Simulation summary

Compound, Space group, Functional, Electron band mass [m_e]
Li₂Fe₂NpO₆, "C2/m, No. 12", r2SCAN+U, 12.00